DFT results

1. TaTiO4 (space group I41md): PBEsol+U elastic constant (C11) 460 GPa, elastic constant (C12) 33.5 GPa, elastic constant (C13) 151 GPa, elastic constant (C33) 365 GPa, elastic constant (C44) 93.3 GPa, elastic constant (C66) 40.3 GPa
2. CuNi2Ti (space group Pmmn): DFT-r2SCAN elastic constant (C44) 70.6 GPa, elastic constant (C55) 47.7 GPa, elastic constant (C66) 59.0 GPa
3. In3(PO4)2 (space group I-43d): DFT-r2SCAN elastic constant (C11) 135 GPa, elastic constant (C12) 54.9 GPa, elastic constant (C44) 19.3 GPa
4. Al4PtGe (space group P4/mmm): DFT-r2SCAN elastic constant (C11) 167 GPa, elastic constant (C12) 86.1 GPa, elastic constant (C13) 82.5 GPa, elastic constant (C33) 127 GPa, elastic constant (C44) 81.6 GPa, elastic constant (C66) 32.9 GPa